compound; space group; system; theory; remark; result
tetragonal spinel zinc manganite; -; -; r²SCAN+U; -; "modulus of rigidity 64 GPa; Young's modulus of elasticity 169 GPa"
TaMo; P21/m; -; r²SCAN; -; "width of the energy range where the principal components of Re ε differ in sign 0.00 eV; average interband contribution to Im(ε) in the 800–2500 nm range 41"
Cs2PuF6; P-3m1; -; r²SCAN+U; -; "width of the fully spin-polarized energy window below the VBM 2.10 eV; conduction band edge splitting ΔE_c between spin channels 0.99 eV"
VNi3Rh; Cm; -; r²SCAN; -; "44 component of the elastic stiffness tensor in Voigt notation 146 GPa; 55 component of the elastic stiffness tensor in Voigt notation 90.5 GPa; 66 component of the elastic stiffness tensor in Voigt notation 138 GPa; 15 component of the elastic stiffness tensor in Voigt notation 29.3 GPa; 25 component of the elastic stiffness tensor in Voigt notation -2.6 GPa; 35 component of the elastic stiffness tensor in Voigt notation -33.4 GPa"
BiNb2O7; Cc; -; r²SCAN+rVV10; -; cell volume per atom 12.5 Å³ per atom
MgPt4Cu3; Pmma; -; r²SCAN; -; ρλ figure of merit along the worst transport axis 14.7 ×10⁻¹⁶ Ω m²
zinc selenite; Pnma; copper incorporated on the zinc sublattice; r²SCAN with HSE06 band edges; -; "E(1+/0) - E_VBM 0.71 eV; donor ionization energy (1+/0) 4.47 eV; acceptor ionization energy (0/1-) 2.71 eV; E_CBM - E(0/1-) 2.47 eV"
Zn12Sn12BiAs6P17; C2; -; r²SCANh; -; "bandgap calculated with spin–orbit coupling (SOC) 1.24 eV; density 4.99 g cm⁻³; energy above the lowest-energy combination of other phases 17 meV atom⁻¹"
MgAgSn; I4/mmm; -; r²SCAN; -; "imaginary dielectric function ε_2 (interband only) at 0.5 eV 133; imaginary dielectric function ε_2 (interband only) at 0.75 eV 75; imaginary dielectric function ε_2 (interband only) at 1 eV 35; imaginary dielectric function ε_2 (interband only) at 1.25 eV 23; imaginary dielectric function ε_2 (interband only) at 1.5 eV 16; imaginary dielectric function ε_2 (interband only) at 2 eV 9.0"
BaO–Bi2O3–SiO2 glass (10.6 mol% BaO, 42.3 mol% Bi2O3, 47.1 mol% SiO2); -; -; r²SCAN+rVV10; "a learned potential made the glass; this method failed its lab check; its conductivities tend to be low"; "harmonic Allen-Feldman heat conductivity at 300 K 0.447 W/m-K; heat diffusivity at 300 K 0.234 mm²/s"
MnIr3; I4/mmm; -; r²SCAN; -; "relative change in magnetic moment per unit volumetric strain, (dM/M)/(dV/V) 1.07; bulk modulus 287 GPa"
cubic barium zirconate; Pm-3m; p-type carriers; r²SCAN with spin–orbit coupling; -; "Seebeck coefficient at 900 K and a carrier concentration of 1e+18 cm⁻³ 861 μV K⁻¹; Seebeck coefficient at 900 K and a carrier concentration of 1e+19 cm⁻³ 663 μV K⁻¹; Seebeck coefficient at 900 K and a carrier concentration of 1e+20 cm⁻³ 465 μV K⁻¹; Seebeck coefficient at 900 K and a carrier concentration of 1e+21 cm⁻³ 268 μV K⁻¹"